formula, space group, theory, remark, result
intermetallic Ir3RhPt2, No. 156, HISS, -, volume of the conventional unit cell 85.56 Å³; number of atoms in the cell 6
In3Ga2AsSb4, No. 8, PET-MAD-S 1.6 (machine-learned potential), -, volume of the conventional unit cell (20 atoms) 621.3 Å³
Ta6Mn4CoPd, I4/mmm, DFT-PBEsol, -, volume of the conventional unit cell (24 atoms) 343.8 Å³
NaSrHgBi, F-43m, SevenNet-0 (machine-learned potential), -, volume of the conventional unit cell (Z = 4) 500.4 Å³
iridium platinum silicide IrPtSi2, No. 123, DFT-PBEsol, -, volume of the conventional unit cell 54.44 Å³; number of atoms in the cell 4
PbSi2CGe2, No. 44, PET-OMat-S (machine-learned potential), doubtful: it relaxed to a cell whose proportions differ from the given one's by over 8%, volume of the conventional unit cell 257.8 Å³; number of formula units Z 2
GeSn2N4, No. 11, DFT-PBEsol, -, volume of the conventional unit cell 212.1 Å³; number of atoms in the cell 14; volume per atom 15.15 Å³
Cu3WO5, Amm2, r2SCAN+U, -, volume of the conventional unit cell (72 atoms) 918.0 Å³
AlScZr2, P4mm, MACE-MPA-0 (machine-learned potential), -, volume of the conventional unit cell (4 atoms) 85.94 Å³; volume per atom 21.49 Å³
orthorhombic LaScO3, Pnma, DFT-HSE06, -, volume of the conventional unit cell 265.0 Å³; number of atoms in the cell 20
palladium copper antimonide Pd3CuSb, No. 11, DFT-r2SCAN, -, volume of the conventional unit cell 155.3 Å³; number of formula units Z 2
cadmium zinc selenide Cd4ZnSe5, No. 36, HSE06+D3, -, volume of the conventional unit cell 1061 Å³; number of formula units Z 4; volume per atom 26.52 Å³
yttrium aluminum indium oxide YAl2InO6, No. 148, DFT-r2SCAN, -, "volume of the conventional unit cell (hexagonal axes, Z = 3) 363.4 Å³"
Sc2MoO6, P42/mnm, DFT-HSE06, -, volume of the conventional unit cell 208.6 Å³; number of formula units Z 2
SiC, No. 194, DFT (LDA), -, volume of the conventional unit cell (4 atoms) 33.13 Å³
hafnium tantalum nitride HfTaN2, No. 141, DFT-r2SCAN, -, volume of the conventional unit cell (16 atoms) 177.2 Å³
CaPrMgFeO6, No. 4, DFT-r2SCAN, -, volume of the conventional unit cell 222.2 Å³; number of atoms in the cell 20; volume per atom 11.11 Å³
tantalum niobium carbide TaNb2C3, No. 71, DFT-r2SCAN, -, volume of the conventional unit cell 134.6 Å³; number of formula units Z 2
barium manganese tantalum oxide Ba2MnTaO6, No. 139, DFT-PBE, -, volume of the conventional unit cell 275.8 Å³; number of atoms in the cell 20; volume per atom 13.79 Å³
intermetallic FeNi2ZnAl2, No. 6, DFT-PBE, -, volume of the conventional unit cell 144.1 Å³; number of atoms in the cell 12
Yb2Au, Pnma, DFT-r2SCAN, -, volume of the conventional unit cell (12 atoms) 318.2 Å³
GeCoSi, No. 216, SevenNet-0 (machine-learned potential), -, volume of the conventional unit cell 166.1 Å³; number of atoms in the cell 12; volume per atom 13.84 Å³
lead molybdenum oxide Pb2MoO4, No. 139, DFT-r2SCAN, -, volume of the conventional unit cell (Z = 2) 202.1 Å³
intermetallic Ru2CoAl3, No. 123, DFT-PBEsol, -, volume of the conventional unit cell (Z = 1) 75.63 Å³
CsRbK4O2Cl2, P4/m, DFT-HSE06, -, volume of the conventional unit cell 295.0 Å³; number of atoms in the cell 10; volume per atom 29.50 Å³
hafnium zirconium oxide Hf5ZrO6, No. 174, DFT-HSE06, -, volume of the conventional unit cell 149.7 Å³; number of atoms in the cell 12; volume per atom 12.48 Å³
WB4, P63/mmc, RPBE, -, volume of the conventional unit cell 84.40 Å³; number of atoms in the cell 10
Pb5SSe4, No. 71, DFT-PBEsol, -, volume of the conventional unit cell 555.9 Å³; number of atoms in the cell 20
HfAu5Al4, P4/mmm, DFT-PBEsol, -, volume of the conventional unit cell (Z = 1) 165.2 Å³
zirconium palladium oxide ZrPd2O6, No. 162, DFT-HSE06, -, volume of the conventional unit cell (9 atoms) 100.4 Å³
zinc beryllium selenide ZnBe4Se5, No. 160, DFT-r2SCAN, -, volume of the conventional unit cell (hexagonal axes) 548.7 Å³; number of formula units Z 3
sulvanite-type Cu3VTe4, P-43m, DFT-PBEsol, -, volume of the conventional unit cell (8 atoms) 195.2 Å³